Simulation summary

With DFT-r2SCAN, we obtain for monoclinic BiBa₂SbO₆ a theoretical density of 7.41 g cm⁻³. Calculations on orthorhombic AlMg₂La (#63) with DFT-r2SCAN yield a calculated band gap of 0.0 eV. With r²SCAN + spin-orbit coupling, we obtain for Ra2PbCeO6 (R-3) a r2SCAN gap with SOC of 2.33 eV. Calculations on a Rb antisite on the Nd site in orthorhombic Mo₂NdRbO₈ (#60) (in the growth environment that most promotes this defect) with r²SCAN with HSE06 band edges yield a defect formation energy with E_F halfway between the VBM and CBM of 2.59 eV. With HISS+SOC, we obtain for BiSb3STe5 (Pm) (-1.2% uniaxial strain along [001]) (remark: doubtful: the gap is so narrow that the bands may be crossed or inverted) a calculated lowest direct band-gap energy E_dir of 0.130 eV. Calculations on Y3Pd2Si3 (Cmcm) with r²SCAN, for the best-conducting or the mean polarisation (remark: above a zero of ε1 at 0.92 eV that is too damped to count) yield a lowest plasmon energy for the electric field along the most conductive direction or averaged over directions of 15.27 eV. Calculations on cubic HfO₂ (#205) (using the PtO₂ cell parameters) with DFT-PBEsol yield an ω_max(Γ) of the simulation cell of 826.5 1/cm. With r²SCAN+rVV10, we obtain for L10 PtCr (#123) an E_form of -0.5 eV/atom. Calculations on a (100) slab of tetragonal CrNa₂KO₄ (#121) (5.7 Å thick film) with HISS yield a largest on-site spin moment of 0.853 μ_B. With r²SCAN+rVV10, we obtain for a t-ZrO₂(001)/tetragonal LaOF(001) junction an ideal work of separation of 1.73 J/m2, a shortest interatomic distance across the interface of 2.15 Å and a dipole-induced potential shift at the interface of 0.56 eV. Calculations on monoclinic Zn₃Cd₃Te₅Se (#8) (using the Pb₃Zn₃Te₅Se cell parameters) with DFT (LDA) yield a calculated band gap of 0.4 eV. With DFT-r2SCAN, we obtain for rhombohedral BiRh₂La (#166) a cell volume per atom of 22 Å^3/atom. With DFT-r2SCAN, we obtain for Zr3Bi2Te (Cmcm) a real part of the relative permittivity at 633 nm of 6.1 and an imaginary dielectric function ε_2(633 nm) of 22. With DFT-PBEsol, we obtain for cubic BiSc (#198) a cell volume per atom of 25 Å^3/atom. With PET-OMat-S (machine-learned potential), we obtain for tetragonal GaAg₂Y₃ (#123) an E_form of -0.4 eV/atom. With r²SCAN+U, we obtain for triclinic FeKHBP₂O₉ (#2) a shortest H–O bond length of 0.97 Å, a shortest B–O bond length of 1.46 Å, a shortest P–O bond length of 1.51 Å, a shortest Fe–O bond length of 1.97 Å and a shortest K–O bond length of 2.78 Å. With r²SCAN+rVV10, we obtain for monoclinic BiCeNa₂Se₄ (#10) an average atomic basin volume of sodium from Bader analysis of 9.7 Å³, an average atomic basin volume of cerium from Bader analysis of 21.1 Å³, an average atomic basin volume of bismuth from Bader analysis of 23.6 Å³ and an average atomic basin volume of selenium from Bader analysis of 37.8 Å³. With r²SCAN+rVV10, we obtain for monoclinic Ti₅S₈ (#8) a Ti 3d partial density of states at the Fermi level per eV per Ti atom of 0.98 and a S 3p partial density of states at the Fermi level per eV per S atom of 0.11. Calculations on orthorhombic Ga₉Pd₂Ho₃ (#71) with DFT-r2SCAN yield a shear modulus μ of 52.5 GPa, a tensile modulus of 134 GPa, a Poisson coefficient of 0.28, a theoretical density of 8.94 g cm⁻³ and a hydrostatic bulk modulus of 99.4 GPa. Calculations on TaCoRuIn (F-43m) with r²SCAN + spin-orbit coupling yield a MAE per unit volume of -0.50 MJ/m³ and a MAE of -0.19 meV per magnetic atom. With DFT-r2SCAN, we obtain for cubic Sr₃NF₃ (#221) an electric field gradient (EFG) V_zz at strontium nuclei of -17.0 ×10²¹ V/m², a Sr-site field-gradient asymmetry parameter of 0.00, a magnitude of the Sr quadrupole coupling constant of 125 MHz, a maximum strontium nuclear quadrupole resonance (NQR) frequency of 20.9 MHz, an electric field gradient (EFG) V_zz at nitrogen nuclei of 0.00 ×10²¹ V/m² and an electric field gradient (EFG) V_zz at fluorine nuclei of -1.50 ×10²¹ V/m². Calculations on monoclinic Al₃GaP₃Sb (#8) (under uniaxial strain of -3% in the [010] direction, other dimensions fixed) with DFT (LDA) yield a ΔE vs. the undeformed cell of 9.112 meV per atom and a σ (uniaxial, tension positive) of -4.570 GPa. Calculations on hexagonal Nb₂CsAsS₂ (#187) with r²SCAN+rVV10 yield a calculated band gap of 0.0 eV. With r²SCAN+rVV10, we obtain for rhombohedral SnHgSe (#160) a m_e* (∥ ab) of 0.50 m_e and an electron effective mass along c of 0.47 m_e. With r²SCAN+rVV10, we obtain for monoclinic Au₂NaSb₂ (#12) a real part of the relative permittivity at 633 nm of 6.1 and an imaginary dielectric function ε_2(633 nm) of 17. Calculations on Zr on In's site next to a vacancy of In in bixbyite In2O3 (Ia-3) with DFT-HSE06 (remark: the host may rearrange around Zr_In–v_In(+1)) yield an E_bind for Fermi level in the middle of the gap (positive means attraction) of 0.53 eV. With r²SCAN+rVV10, we obtain for rhombohedral UPa₃K₄Te₈ (#166) a cell volume per atom of 35 Å^3/atom. Calculations on tetragonal AlMgY₂ (#123) (using the Y₂ZnAl cell parameters) with DFT-PBEsol yield a phonon resistivity ρ_ph perpendicular to c at T = 300 K of 60.48 μΩ cm, a c-axis electron-phonon resistivity at 300 K of 45.43 μΩ cm, an EPC constant λ of 0.378 and an electronic mean free path at T = 300 K of 4.425 nm. Calculations on orthorhombic Mg₆Ni₃RhCo₂ (#71) with DFT (LDA) yield a density of states within about 0.4 eV of the Fermi energy of 0.934 states/eV per atom. With r²SCAN with hybrid band edges, we obtain for amorphous Al₀.₆Dy₀.₄O₁.₅ in contact with GaN (remark: a learned potential made the glass; 4f levels left out) a valence band discontinuity (barrier for holes from GaN into Al₀.₆Dy₀.₄O₁.₅) of 1.274 eV. With r²SCAN+U shifted to the HSE06 gap, we obtain for cubic MnSO₄ (#216) an energy at which direct absorption first reaches 10 per micrometre of 6.80 eV, a coefficient of direct absorption for 589 nm light of 0.00 per μm and an ideal solar cell efficiency for a 0.5 μm thick absorber with direct absorption only of 0.0 %. With DFT-r2SCAN, we obtain for tetragonal In₂Ni₆C (#123) a bare intraband plasma frequency ħω_p of 3.36 eV, a lowest bare plasma energy over all polarisations of 3.07 eV, a lowest bulk plasmon energy of 14.93 eV, a plasmonic FOM (−Re ε/Im ε) at 633 nm of 0.28, a solar energy absorption of an opaque layer of 42 % and a visible light transmittance of a 10 nm film of 35 %.